C2/m As2Te3(100) on Cmce KO(111) by r²SCAN+rVV10 with HSE06 band edges → E_v(As2Te3) - E_v(KO) 0.147 eV, E_c(As2Te3) - E_c(KO) -3.43 eV